Computed values

* YZrRh (space group P-62m): r2SCAN unit cell volume 200.2 Å³, number of atoms in the cell 9, volume per atom 22.25 Å³
* HfNi6Al (space group Amm2): MACE-MPA-0 (machine-learned potential) unit cell volume (Z = 6) 584.5 Å³
* PtNiRuSi6 (space group Imm2): PET-OMat-S (machine-learned potential) unit cell volume 268.3 Å³, number of formula units Z 2, volume per atom 14.90 Å³
* PZT 50/50 (Pb2ZrTiO6) (space group P4mm): PBE unit cell volume (10 atoms) 142.7 Å³
* Be2SeS (space group P6_3mc): HSE06 unit cell volume 125.4 Å³, number of formula units Z 2
* KNaAg2Cl4 (space group Pmmm): r2SCAN unit cell volume 187.4 Å³, number of formula units Z 1
* ordered Mg0.5Zn0.5S (space group P-4m2): HSE06 unit cell volume (16 atoms) 340.8 Å³
* CsZn4GeAs2 (space group P4/mmm): r2SCAN unit cell volume (8 atoms) 182.4 Å³
* HfZr2TiO8 (space group Imm2): SevenNet-0 (machine-learned potential) unit cell volume 300.4 Å³, number of atoms in the cell 24, volume per atom 12.52 Å³
* Ba3SrMg2As4 (space group Cm): PBEsol unit cell volume (20 atoms) 612.9 Å³
* Ta2PtSe2S4 (space group C2/m): r²SCAN+rVV10 unit cell volume (Z = 2) 366.5 Å³
* InGa5P6 (space group P31m): PBEsol unit cell volume 250.8 Å³, number of formula units Z 1